Calculated properties

monoclinic Ba2Ag2HfSe5 (C2/m) / r2SCAN with spin–orbit coupling (remark: The undoped crystal's own electrons and holes change the coefficient by 10 μV/K or more up to 10¹⁸ per cm³ at 600 K and up to 10¹⁹ at 900 K, and the second set's often at heavier doping and lower temperature too. Those values, of which some even have their sign reversed, hang on the gap, and on giving electrons and holes the same relaxation time. r2SCAN usually makes a gap too narrow. HSE06 gives these bands a gap of 0.85 eV) / ni(300 K): 2.4e+15 cm⁻³ / ni(600 K): 5.4e+17 cm⁻³ / ni(900 K): 4.6e+18 cm⁻³